- ZnBa$_{2}$TeO$_{6}$ (Fm-3m, #225), holes: r²SCAN+SOC Seebeck coefficient at 300 K (doping 1e+18 per cm³) 745 μV/K, Seebeck coefficient at 300 K (doping 1e+19 per cm³) 546 μV/K, Seebeck coefficient at 300 K (doping 1e+20 per cm³) 350 μV/K, Seebeck coefficient at 300 K (doping 1e+21 per cm³) 162 μV/K
- ZnTi6N4 (Cmcm): r2SCAN reflectance (450 nm) 50 %, reflectance (550 nm) 54 %, reflectance (633 nm) 57 %, reflectance (650 nm) 57 %
- AuPd$_{3}$O$_{6}$ (Cmmm, #65): r2SCAN (remark: metallic, and in good metals electrons carry most of the heat) bulk over shear modulus 3.58, longitudinal sound speed 5.41 km/s, transverse sound speed 2.44 km/s, mean sound speed 2.75 km/s, Debye temperature 361 K, minimum lattice thermal conductivity 1.1 W/(m K)
- tetragonal ZrO$_{2}$, calculated at 300 K: r2SCAN lattice thermal conductivity 5.6 W/(m K), isotopically pure lattice thermal conductivity 5.6 W/(m K), lattice thermal conductivity in 100 nm grains 4.8 W/(m K), lattice thermal diffusivity 2.0 mm²/s, isochoric heat capacity 2.78 MJ/(m³ K), heat capacity weighted anharmonic linewidth percent of frequency 5.1; vs experiment: thermal conductivity = 2.5 W/(m K) (tetragonal, ceramic, 293 K, Y2O3-stabilised (Y-TZP))
- CuPdSc$_{2}$ (P4/mmm, #123): PET-OMAD-S (machine-learned potential) formation energy -0.59 eV per atom
- PtNb$_{2}$N (Cmcm, #63): r2SCAN formation energy -0.97 eV per atom
- Ta$_{3}$Cu$_{2}$S$_{6}$ (Cmc2$_{1}$, #36): r2SCAN elastic constant (C44) 37.2 GPa, elastic constant (C55) 37.3 GPa, elastic constant (C66) 76.4 GPa
- 2D heterostructure ScOBr/MoTe$_{2}$: r²SCAN+rVV10 binding energy 11.9 meV/Å², spacing 3.73 Å, interface dipole -0.0661 eV
- Cd$_{2}$SiF$_{8}$ (C2/m, #12): r2SCAN formation energy -2.88 eV per atom
- VPrGe$_{3}$ (P6$_{3}$/mmc, #194): r2SCAN interband ε2 (0.5 eV) 15, interband ε2 (0.75 eV) 8.4, interband ε2 (1 eV) 18, interband ε2 (1.25 eV) 31, interband ε2 (1.5 eV) 26, interband ε2 (2 eV) 32
- SrScPd2Al (I-4m2): r2SCAN resistivity times mean free path, ρλ (along c) 17.83 10⁻¹⁶ Ω m²
- SrMgAg2 (P63/mmc): r2SCAN nearest neighbours (Mg–Ag) 2.80 Å, nearest neighbours (Sr–Ag) 3.23 Å
- SiSe (Cmc2$_{1}$, #36): r²SCAN+rVV10 electron mass within layers 0.30 m_e, electron density of states mass 0.59 m_e, effective density of conduction states at 300 K 1.1e+19 per cm³, distance to the next conduction band 1.25 eV, hole mass 0.95 m_e, hole mass within layers 0.94 m_e
- AgAlTeS (I-42d, #122), random alloy: HSE06 calculated band gap 2.00 eV
- MoFe2Pt (I-4m2): r2SCAN states at Fermi level with spin-orbit coupling 0.68 per eV per atom
- film of hexagonal Co(0001) on ZnO(0001)B, fit 2: r²SCAN+rVV10 (remark: this method failed a lab check: work of separation) work of separation 2.12 J/m²
- amorphous In67Al33 oxide: r²SCAN+rVV10 (remark: a learned potential made the glass) density 5.798 g/cm³, Young's modulus 113.769 GPa, mean coordination of the cations 5.229, mean bond length 2.051 Å, formation energy -2.241 eV/atom
- Mn3Pt on amorphous HfSiO4: r2SCAN (remark: a learned potential made the glass; this method failed a lab check: effective work function on HfO₂) effective work function 4.453 eV
- SnGe$_{3}$O$_{8}$ (Immm, #71): r2SCAN volume 10.0 Å³ per atom
- Zn$_{2}$CuIr (Pmmn, #59): r2SCAN interband ε2 (3 eV) 9.9, interband ε2 (5 eV) 7.4
- Zn$_{2}$Be$_{4}$As$_{2}$Te$_{3}$ (I-4m2, #119): r2SCAN formation energy -0.30 eV per atom
- Cr3Ir2Au2 (P4/mmm), (001) surface: RPBE adsorption energy of CO by RPBE -0.16 eV
- AgAu5 (C2/m), (010) surface: r2SCAN work function 4.75 eV
- amorphous As$_{39}$Se$_{55}$S$_{6}$: r²SCAN with HSE06's shift (remark: a learned potential made the glass) refractive index at 1550 nm 2.835
- C$_{6}$H$_{4}$ClIO (P2$_{1}$/c, #14): r²SCAN+rVV10 energy above hull 264 meV/atom, cohesive energy 4.84 eV/atom, density 2.41 g/cm³, formation energy with spin-orbit coupling -0.132 eV/atom
- Nb$_{3}$InS$_{6}$ (P6$_{3}$/mcm, #193): HSE06 calculated band gap 0.00 eV
- Au$_{2}$RhMg (I4/mmm, #139): r2SCAN reflectance (450 nm) 54 %, reflectance (550 nm) 55 %, reflectance (633 nm) 59 %, reflectance (650 nm) 59 %
- Bi$_{2}$MnCa (P4/nmm, #129): HSE06 calculated band gap 0.00 eV; vs experiment: band gap = 0 eV (a metal, no gap)
- GaFe$_{3}$Ge$_{2}$ (P6/mmm, #191), j: 0.4, double counting: fixed, bands: pbesol, kelvin: 600: PBEsol+DMFT at 600 K with J = 0.4 eV and a fixed double counting, paramagnetic paramagnet's gap by DMFT 0.0 eV, mass enhancement by DMFT 1.91, electronic heat capacity coefficient γ by DMFT, per formula unit 88.2 mJ/(mol K²), paramagnet's largest lasting local moment along one axis by DMFT 0.75 μB, largest instantaneous local moment along one axis by DMFT 1.72 μB
- NbTlOBr$_{4}$ (C2, #5): r²SCAN+rVV10 and r²SCAN (remark: signs depend on the cell's orientation) piezoelectric strain coefficient (d34) 8.6 pC/N, piezoelectric strain coefficient (d36) -1.3 pC/N
- C$_{5}$H$_{5}$NO$_{5}$S (P2$_{1}$2$_{1}$2$_{1}$, #19): r²SCAN+rVV10 nearest neighbours (C–H) 1.08 Å, nearest neighbours (C–O) 1.20 Å, nearest neighbours (O–S) 1.43 Å, nearest neighbours (C–N) 1.47 Å
- AgLi$_{5}$S$_{3}$ (C2/c, #15): r²SCAN shifted to the HSE06 gap onset of direct absorption at 1 per μm 3.46 eV, calculated onset above band gap 0.08 eV, onset of direct absorption at 10 per μm 4.03 eV, direct absorption at 589 nm 0.00 per μm, efficiency of an ideal solar cell 0.5 μm thick by direct absorption 1.5 %